Computed values

formula  symmetry  theory  magnetic moment [μB per formula unit]
triclinic Mg2Be6Te3Se5  P1  r2SCAN+rVV10  0.00